Calculated properties

In(101) coating on Nb-terminated NbB2(0001) by r2SCAN+rVV10 → work of separation 3.31 J/m², work of adhesion (at most twice the metal's surface energy) 1.03 J/m², contact angle 0 degrees, spacing 2.39 Å
triclinic Sr2WN3 in P-1 by r2SCAN meta-GGA → electron Frohlich coupling 1.82, electron polaron binding 69 meV, electron polaron mass 1.1 m_e, hole Frohlich coupling 4.20, hole polaron binding 168 meV, hole polaron mass 14 m_e
tetragonal Ag3InAl2Se6 in I-4 by r2SCAN meta-GGA → hole mass (harmonic mean over directions) 0.429 m_e
cubic NbPtCu4 in F-43m, +2.4% equibiaxial strain in (001) by BLYP → density of states within about 0.2 eV of the Fermi level 0.601 states/eV per atom